Simulation summary

Y5Ge3 (space group P63/mcm) by revTPSS => unit-cell volume (Z = 2) 394.9 Å³
Cs3GeTe3 (space group C2/m) by DFT-PBE => unit-cell volume 1363 Å³, number of atoms in the cell 28
CdZn3S3Se (space group P3m1) by vdW-DF => unit cell volume (8 atoms) 193.9 Å³, volume per atom 24.24 Å³
TiAgAl2 (space group P4mm) by DFT-PBEsol => unit-cell volume (4 atoms) 64.25 Å³
ZrV2N (space group P4/nmm) by SevenNet-l3i5 (machine-learned potential) => unit cell volume (8 atoms) 108.1 Å³, volume per atom 13.52 Å³
ilmenite-type magnesium metagermanate by MACE-MPA-0 (machine-learned potential) => volume of the unit cell (hexagonal axes, Z = 6) 302.5 Å³
epsilon-HfH2 (space group I4/mmm) by DFT-PBEsol => unit cell volume (6 atoms) 50.61 Å³, volume per atom 8.435 Å³
BaTaO3 (space group Pm-3m) by DFT-r2SCAN => cell volume 68.72 Å³, number of atoms in the cell 5